| crystal | space group | theory | result |
|---|---|---|---|
| orthorhombic Ru<sub>2</sub>O<sub>3</sub> | Immm | SevenNet-l3i5 (machine-learned potential) | unit cell volume 113.8 Å³; number of atoms in the cell 10 |
| cubic Tl<sub>2</sub>KGaF<sub>6</sub> | Fm-3m | r²SCAN | volume of the unit cell 677.1 Å³; number of formula units Z 4 |
| diamond cubic Si | Fd-3m | GGA-PBE | volume of the unit cell (8 atoms) 164.1 Å³ |
| cubic RbMnCl<sub>3</sub> | Pm-3m | r2SCAN+U+rVV10 | unit cell volume 127.7 Å³; number of formula units Z 1 |
| monoclinic ScB<sub>3</sub>N<sub>4</sub> | Pm | PET-MAD-S 1.6 (machine-learned potential) | unit cell volume 65.23 Å³; number of formula units Z 1 |
| monoclinic YCBr | C2/m | vdW-DF-cx | unit-cell volume 253.7 Å³; number of atoms in the cell 12; volume per atom 21.14 Å³ |
| cubic CsGaCl<sub>3</sub> | Pm-3m | MACE-MPA-0 (machine-learned potential) | unit-cell volume (Z = 1) 143.1 Å³ |
| Li2Mg2NP | R3m | SevenNet-0 (machine-learned potential) | unit cell volume (hexagonal axes) 250.5 Å³; number of formula units Z 3 |